DFT results

According to DFT-r2SCAN, LuMn4P2 [No. 136] has a density of 7.74 g/cm³, a cohesive energy of 4.15 eV/atom and a states at Fermi level of 0.55 per eV per atom.
According to DFT-PBE, MoPt3 [No. 194] has a density of 18.19 g/cm³, an energy above competing phases of 67 meV/atom, a cohesive energy of 5.97 eV/atom and a states at Fermi level of 0.76 per eV per atom.
At the r2SCAN+rVV10 level, LiGaSi2N4 [No. 31] shows a density of 3.99 g/cm³, an energy above competing phases of 43 meV/atom and a cohesive energy of 5.35 eV/atom.
At the DFT-PBE level, BaCu8As4 [No. 87] shows a density of 7.13 g/cm³, an energy above competing phases of -12 meV/atom, a cohesive energy of 3.45 eV/atom and a states at Fermi level of 0.32 per eV per atom.
At the DFT-r2SCAN level, CaSiO3 [R-3] shows a density of 2.91 g/cm³ and a cohesive energy of 6.27 eV/atom. Experiment gives CaSiO3 (pseudowollastonite (triclinic), P-1) a density of 2.899 g/cm³ (298 K).
At the DFT-r2SCAN level, LiMn6In2Ga2Sn2 [No. 38] shows a density of 6.81 g/cm³, a cohesive energy of 3.05 eV/atom and a states at Fermi level of 0.358 per eV per atom.
At the DFT-r2SCAN level, Na2HoIn3 [No. 164] shows a density of 6.01 g/cm³ and a states at Fermi level of 0.445 per eV per atom.
According to DFT-r2SCAN, Co2IrPd2 [No. 71] has a density of 12.86 g/cm³, a cohesive energy of 4.90 eV/atom and a states at Fermi level of 0.842 per eV per atom.